Calculated properties

half-Heusler TiNiSb, (1 1 0) surface plane, d_slab = 8.3 Å | DFT-r2SCAN | DOS near EF (about ±0.2 eV): 0.553 states/eV per atom
CaScAl₆ [P4/mmm, No. 123] | BLYP | DOS near EF (about ±0.2 eV): 0.350 states/eV per atom